Calculated properties

r2SCAN+rVV10 run on Cu₂BaSb₄ (#70) finished: cell volume per atom = 28.5 Å³ per atom
r²SCAN run on Mn₄Si (#221) finished: density ρ = 4.53 g/cm³, E_hull (compound itself excluded from the hull) = 644 meV per atom, cohesive energy = 3.10 eV atom⁻¹, electronic density of states at the Fermi level N(EF) = 0.44 per eV per atom